Simulation summary

Calculations on lithium strontium gadolinium sulfide (LiSrGdS3) in C2/m with r²SCAN yield a mean Bader basin volume (Li) of 3.9 Å³, a mean Bader basin volume (Sr) of 18.9 Å³, a mean Bader basin volume (Gd) of 16.4 Å³ and a mean Bader basin volume (S) of 32.9 Å³.
With r²SCAN+rVV10, we obtain for the Sc-Ni-Ga compound ScNi3Ga2 in P6_3/mmc a density of states within about 0.4 eV of the Fermi level of 0.461 states/eV per atom.
With r²SCAN, we obtain for BaCaCu2Si2 in P-3m1 a permittivity at 633 nm (ε1) of -5.8 and a permittivity at 633 nm (ε2) of 10.
With r²SCAN, we obtain for Na6WP4 in P63mc an electrons per atom (filled shells, W 5d) of 4.9, an electrons per atom (filled shells, P 3p) of 4.3 and a band centre from the valence band top (filled shells, P 3p) of -1.68 eV.
With r²SCAN, we obtain for Mg3Ag2Au4 in C2/c a volume of 18 Å³/atom.
With r²SCAN, we obtain for the (101) surface of AgGaSeS in I212121 (ending in Se over Ga, from the bulk band edges) a surface electron affinity of 4.7 eV.
Calculations on the Nb-Ru-Pd compound Nb2RuPd6 in C2/m with r²SCAN yield a resistivity times mean free path along worst axis of 16.6 ×10⁻¹⁶ Ω m².
Calculations on Co5ZnAl2B2 in P4/mbm with r²SCAN yield a plasma frequency of 2.60 eV, a rms Fermi velocity of 3.14 ×10⁵ m/s, a resistivity times mean free path of 24.4 ×10⁻¹⁶ Ω m², a lowest plasma frequency of 1.85 eV, a highest plasma frequency of 3.67 eV and a resistivity times mean free path along best axis of 12.6 ×10⁻¹⁶ Ω m².
With HSE, we obtain for WPd3 in I4/mmm (at 5 GPa) a lowest optical phonon at the zone centre (negative if imaginary) of 126.7 cm⁻¹.
With r²SCAN, we obtain for Pd2Pt4Cu3 in P3m1 a mean interband ε2 from 800 to 2500 nm of 43.
Calculations on molybdenum nickel boride (Mo2NiB4) in Immm with r²SCAN (remark: the magnetic order is undecided) yield a magnetic moment of 0.1 μB/atom.
With r²SCAN+rVV10, we obtain for C13H8Cl2O in C2/c an elastic constant (C11) of 36.1 GPa, an elastic constant (C12) of 7.1 GPa, an elastic constant (C13) of 7.5 GPa, an elastic constant (C22) of 28.0 GPa, an elastic constant (C23) of 6.9 GPa and an elastic constant (C33) of 16.2 GPa.